Crystal  Symmetry  Case  Functional  Remark  Result
orthorhombic Zn$_{2}$SrAs$_{2}$  Pnma  -  r2SCAN  -  effective electron mass in the b direction 0.12 m_e; electron m* (∥ a) 0.85 m_e; effective mass of electrons along the crystallographic c axis 0.93 m_e
TaPdPt  Ama2  -  r2SCAN  metallic, and in good metals electrons carry most of the heat  ratio of bulk modulus to shear modulus 3.20; longitudinal wave velocity 4.52 km/s; speed of sound (transverse waves) 2.12 km/s; mean sound velocity v$_{m}$ 2.39 km/s; Debye temperature θ$_{D}$ 283 K; theoretical minimum κ$_{L}$ 0.77 W/(m·K)
tetragonal NbPtNiO$_{6}$  P4$_{2}$nm  -  r2SCAN+U  -  DOS at E$_{F}$ with SOC 0.43 per eV per atom
hexagonal DyH$_{3}$  -  -  r2SCAN  -  interband imaginary permittivity ε″ at 3 eV 7.4; interband imaginary permittivity ε″ at 5 eV 6.3
monoclinic Au$_{2}$Cu$_{3}$Sc$_{4}$  C2/m  -  r2SCAN  -  calculated energy gap 0.00 eV
rhombohedral Mn$_{3}$Ni$_{3}$S$_{8}$  R-3m  -  r2SCAN  -  mean Bader atomic volume of nickel 11.6 Å^3; mean Bader atomic volume of manganese 9.3 Å^3; mean Bader atomic volume of sulfur 20.3 Å^3
MnPd2Cu  Fm-3m  -  r2SCAN  -  slope of ln(magnetic moment) vs. ln(volume) 0.17; bulk modulus −V(∂P/∂V) 155 GPa
rhombohedral VNb$_{2}$TaSe$_{8}$  R3m  -  r2SCAN+rVV10  -  slope of ln(magnetic moment) vs. ln(volume) 0.71; bulk modulus −V(∂P/∂V) 35.3 GPa
tetragonal ZnNi$_{9}$Cr$_{2}$  P4/mmm  -  r2SCAN  -  optical dielectric constant (real part, 633 nm) -18; ε″(633 nm) 36
Pb2CdPtO6  Cmmm  -  r2SCAN  -  total spin moment M$_{spin}$ with spin–orbit coupling (SOC) 0.08 μB per formula unit
cubic BAs  F-43m  C on As's site  r2SCAN with HSE06 band edges  -  (0/1−) level relative to the valence band maximum 0.07 eV; (0/1−) level's depth below the conduction band minimum 1.76 eV
Ca3Ga4Ge2  C2/m  (001) surface, ending in Ga over Ca  r2SCAN  -  change in distance of the outermost Ga atoms from the slab midplane on relaxation 0.10 Å